WV₂NaO₈ in P2, #3 by r2SCAN+U -> conventional cell volume 138.5 Å³, number of atoms in the cell 12